First-principles data

| Formula | Space group | Method | Remark | Result |
|---|---|---|---|---|
| amorphous Zr62Cu38 | - | r²SCAN | a learned potential made the glass | DOS at EF 0.90 per eV per atom; γ_band 2.5 ×10⁻⁴ k_B/K per atom |
| amorphous B32Ti30Ta23W15 | - | r²SCAN | a learned potential made the glass | DOS at EF 0.60 per eV per atom; γ_band 1.7 ×10⁻⁴ k_B/K per atom |
| Sm5Ru2 | C2/c | r²SCAN | - | density of states at the Fermi energy 0.79 per eV per atom; band value of the electronic specific heat coefficient 13.02 mJ/(mol K²); mass density 8.32 g/cc |
| amorphous W65Si35 | - | r²SCAN | a learned potential made the glass | DOS at EF 0.52 per eV per atom; γ_band 1.4 ×10⁻⁴ k_B/K per atom |
| DyMnSi | Pnma | r²SCAN | - | density of states at the Fermi energy 0.73 per eV per atom; band value of the electronic specific heat coefficient 5.13 mJ/(mol K²); mass density 7.16 g/cc; total magnetic moment without the 4f contribution 0.00 μB per formula unit |
| amorphous Ta61Zr26N13 | - | r²SCAN | a learned potential made the glass; some cells are partly ordered | DOS at EF 0.76 per eV per atom; γ_band 2.2 ×10⁻⁴ k_B/K per atom |
| amorphous Mo46Al20B34 | - | r²SCAN | a learned potential made the glass | DOS at EF 0.43 per eV per atom; γ_band 1.2 ×10⁻⁴ k_B/K per atom |
| amorphous Ta60Hf35N5 | - | r²SCAN | a learned potential made the glass; some cells are partly ordered | DOS at EF 0.85 per eV per atom; γ_band 2.4 ×10⁻⁴ k_B/K per atom |
| amorphous W24Si36N40 | - | r²SCAN | a learned potential made the glass; the alloy has partly unmixed | DOS at EF 0.18 per eV per atom; γ_band 0.51 ×10⁻⁴ k_B/K per atom |
| amorphous W60B40 (at.%) | - | r²SCAN | a learned potential made the glass | DOS at EF 0.40 per eV per atom; γ_band 1.14 ×10⁻⁴ k_B/K per atom |
| amorphous Ni50Zr50 | - | r²SCAN | a learned potential made the glass | DOS at EF 0.85 per eV per atom; γ_band 2.4 ×10⁻⁴ k_B/K per atom |
| amorphous Ni56Ta28P16 | - | r²SCAN | a learned potential made the glass | DOS at EF 0.63 per eV per atom; γ_band 1.8 ×10⁻⁴ k_B/K per atom |
| amorphous Ni44Au31B18P7 | - | r²SCAN | a learned potential made the glass | DOS at EF 0.41 per eV per atom; γ_band 1.17 ×10⁻⁴ k_B/K per atom |
| Fr2Cu3CoF12 | C2/m | r2SCAN+U | - | density of states at the Fermi energy 0.06 per eV per atom; band value of the electronic specific heat coefficient 2.7 mJ/(mol K²); mass density 5.60 g/cc; formation energy per atom including spin-orbit coupling -2.229 eV per atom; total DOS at the Fermi energy calculated with SOC 0.06 per eV per atom |
| Sm2Pd2Cd | P4/mbm | r²SCAN | - | density of states at the Fermi energy 0.64 per eV per atom; band value of the electronic specific heat coefficient 7.55 mJ/(mol K²); mass density 9.12 g/cc |
| amorphous W68Si32 | - | r²SCAN | a learned potential made the glass | DOS at EF 0.53 per eV per atom; γ_band 1.4 ×10⁻⁴ k_B/K per atom |
| amorphous W76Ni24 | - | r²SCAN | a learned potential made the glass; some cells are partly ordered | DOS at EF 0.74 per eV per atom; γ_band 2.0 ×10⁻⁴ k_B/K per atom |
| amorphous Mg70Cu28.5Au1.5 | - | r²SCAN | a learned potential made the glass | DOS at EF 0.27 per eV per atom; γ_band 0.77 ×10⁻⁴ k_B/K per atom |
| amorphous Zr61Si39 | - | r²SCAN | a learned potential made the glass | DOS at EF 0.64 per eV per atom; γ_band 1.8 ×10⁻⁴ k_B/K per atom |
| amorphous Nb25Ni25Ti25Zr25 (at.%) | - | r²SCAN | a learned potential made the glass | DOS at EF 1 per eV per atom; γ_band 2.9 ×10⁻⁴ k_B/K per atom |
| amorphous Mo72Ti16Y12 | - | r²SCAN | a learned potential made the glass; some cells are partly ordered | DOS at EF 0.92 per eV per atom; γ_band 2.6 ×10⁻⁴ k_B/K per atom |
| amorphous W70Ti11Si19 | - | r²SCAN | a learned potential made the glass; some cells are partly ordered | DOS at EF 0.59 per eV per atom; γ_band 1.7 ×10⁻⁴ k_B/K per atom |
| amorphous Nb78Ge22 | - | r²SCAN | a learned potential made the glass | DOS at EF 0.72 per eV per atom; γ_band 2.0 ×10⁻⁴ k_B/K per atom |
| RbCe2O4 | Cmcm | r2SCAN+U | - | density of states at the Fermi energy 1.18 per eV per atom; band value of the electronic specific heat coefficient 19.53 mJ/(mol K²); mass density 5.79 g/cc |
| amorphous Ni50Mo17B33 | - | r²SCAN | a learned potential made the glass | DOS at EF 0.58 per eV per atom; γ_band 1.7 ×10⁻⁴ k_B/K per atom |
| amorphous Ti60Ta20Zr20 (at.%) | - | r²SCAN | a learned potential made the glass; some cells are partly ordered | DOS at EF 1.2 per eV per atom; γ_band 3.5 ×10⁻⁴ k_B/K per atom |
| amorphous Ta48Ti31Ni21 | - | r²SCAN | a learned potential made the glass | DOS at EF 0.96 per eV per atom; γ_band 2.8 ×10⁻⁴ k_B/K per atom |
| amorphous W52Ni37Al11 | - | r²SCAN | a learned potential made the glass; some cells are partly ordered | DOS at EF 0.71 per eV per atom; γ_band 2.0 ×10⁻⁴ k_B/K per atom |
| amorphous Mo54W6B40 | - | r²SCAN | a learned potential made the glass | DOS at EF 0.47 per eV per atom; γ_band 1.3 ×10⁻⁴ k_B/K per atom |
| Sm5Ir2 | C2/c | r²SCAN | 4f levels left out | density of states at the Fermi energy 0.95 per eV per atom; band value of the electronic specific heat coefficient 15.75 mJ/(mol K²); mass density 9.74 g/cc; total DOS at the Fermi energy calculated with SOC 0.96 per eV per atom |
| amorphous Mg70Cu30 (at.%) | - | r²SCAN | a learned potential made the glass | DOS at EF 0.28 per eV per atom; γ_band 0.78 ×10⁻⁴ k_B/K per atom |
| amorphous Zr70Cu30 | - | r²SCAN | a learned potential made the glass | DOS at EF 0.97 per eV per atom; γ_band 2.8 ×10⁻⁴ k_B/K per atom |